Computed values

We ran GGA-PBEsol on GaKTe$_2$ in I$\bar{4}$2d, #122 and found that its volume of the conventional unit cell (Z = 4) is 562.9 Å³.
We ran PET-OMat-S (machine-learned potential) on Mn$_2$O$_6$SbSc in R3, #146 (remark: not the ground state) and found that its conventional cell volume (hexagonal axes, 30 atoms) is 360.9 Å³.
When Al$_2$B$_2$NP$_3$ in Fmm2, #42 is calculated with GGA-PBEsol, the cell volume is 428.7 Å³ and the number of atoms in the cell is 32.
When tetragonal BaFe2As2 in I4/mmm is calculated with GGA-PBEsol, the unit cell volume (Z = 2) is 189.8 Å³.
We ran r2SCAN+rVV10 on F$_2$Na in Pnnm, #58 and found that its unit-cell volume (Z = 2) is 78.84 Å³.
We ran rev-vdW-DF2 on Al$_2$ClITe$_2$ in P1, #1 and found that its volume of the unit cell is 205.6 Å³ and its number of formula units Z is 1.
When GeHf$_2$O$_8$Sn in Imm2, #44 is calculated with SevenNet-0 (machine-learned potential), the cell volume V is 287.5 Å³ and the number of atoms in the cell is 24.
When BaHg$_2$ in Imma, #74 is calculated with GGA-PBEsol, the unit cell volume (12 atoms) is 356.0 Å³.
When CdP$_2$PbSe$_6$ in P$\bar{1}$, #2 is calculated with r²SCAN, the unit cell volume (Z = 2) is 553.6 Å³.
We ran GGA-PBEsol on RbBrF in I4/mmm and found that its cell volume is 314.6 Å³, its number of formula units Z is 4 and its volume per atom is 26.21 Å³.
We ran r²SCAN on Ni$_3$O$_4$Zn in R$\bar{3}$m, #166 and found that its unit cell volume (hexagonal axes, 24 atoms) is 220.8 Å³.
We ran r²SCAN on Ir$_3$Si in I4/mcm, #140 and found that its cell volume V is 219.4 Å³, its number of atoms in the cell is 16 and its volume per atom is 13.71 Å³.
When AgNSZr in Pmn2$_1$, #31 is calculated with r²SCAN, the conventional cell volume (8 atoms) is 140.3 Å³ and the volume per atom is 17.54 Å³.
We ran r²SCAN on AlCoO$_3$ in R3c, #161 and found that its cell volume (hexagonal axes) is 254.4 Å³, its number of formula units Z is 6 and its volume per atom is 8.480 Å³.
We ran vdW-DF-C09 on AlGaP$_2$ in C2/m, #12 and found that its unit cell volume is 338.5 Å³, its number of formula units Z is 4 and its volume per atom is 21.16 Å³.
We ran PET-MAD-S 1.6+D3(BJ) (machine-learned potential) on InAl3P2SbAs in Cm and found that its volume of the conventional unit cell (16 atoms) is 384.5 Å³ and its volume per atom is 24.03 Å³.
When Mg$_4$ScSr in F$\bar{4}$3m, #216 is calculated with PET-OMat-S (machine-learned potential), the cell volume V (24 atoms) is 649.2 Å³ and the volume per atom is 27.05 Å³.
When N$_4$Ta$_3$W in P$\bar{6}$m2, #187 is calculated with r²SCAN, the unit-cell volume (8 atoms) is 84.85 Å³.
When Sc3PdAl3Si2 in P-62m is calculated with GGA-PBEsol, the unit cell volume is 151.0 Å³, the number of formula units Z is 1 and the volume per atom is 16.78 Å³.
We ran r²SCAN on Co5Cu3Be6 in P4/mmm and found that its conventional cell volume (14 atoms) is 128.7 Å³.
When CoNbW in Fddd, #70 is calculated with r²SCAN, the unit cell volume is 702.2 Å³ and the number of atoms in the cell is 48.
We ran GFN1-xTB (tight binding) on beta-Sn in I4$_1$/amd, #141 and found that its cell volume (4 atoms) is 88.94 Å³.
When wurtzite GaP in P6$_3$mc, #186 is calculated with r²SCAN, the unit cell volume is 81.04 Å³ and the number of atoms in the cell is 4.
We ran r²SCAN on FeRh$_3$Zr$_8$ in C222, #21 and found that its unit cell volume is 472.6 Å³ and its number of atoms in the cell is 24.